{"formula": "rhombohedral SmMoO₃ (samarium molybdenum oxide)", "sg": "R3c, No. 161", "xc": "r2SCAN+U", "cell volume V (hexagonal axes, Z = 6) [Å³]": 396.6, "volume per atom [Å³]": 13.22}
{"formula": "tetragonal RbK₃Mn₂F₁₂ (rubidium potassium manganese fluoride)", "sg": "P4̄m2, No. 115", "xc": "PBE+U", "cell volume V (18 atoms) [Å³]": 302.8}
{"formula": "orthorhombic TaO₂ (tantalum oxide)", "sg": "Fmm2, No. 42", "xc": "r2SCAN+D3(BJ)", "cell volume V [Å³]": 150.1, "number of atoms in the cell": 12, "volume per atom [Å³]": 12.51}
{"formula": "trigonal ordered Ga₀.₅Al₀.₅As", "sg": "P3m1, No. 156", "xc": "GFN1-xTB (tight binding)", "cell volume V [Å³]": 91.21, "number of atoms in the cell": 4, "volume per atom [Å³]": 22.80}
{"formula": "monoclinic FePS", "sg": "P2₁/c, No. 14", "xc": "DFT-r2SCAN", "cell volume V [Å³]": 156.1, "number of atoms in the cell": 12}
{"formula": "trigonal Nb₂CH", "sg": "P3m1, No. 156", "xc": "DFT-r2SCAN", "cell volume V (4 atoms) [Å³]": 44.56}
{"formula": "hexagonal Mg-Au-Ga compound MgAuGa", "sg": "P6̄2m, No. 189", "xc": "DFT-PBE", "cell volume V [Å³]": 165.2, "number of atoms in the cell": 9}
{"formula": "trigonal ZrPt₂Se₃Te₃", "sg": "P3m1, No. 156", "xc": "rVV10", "cell volume V (9 atoms) [Å³]": 229.5}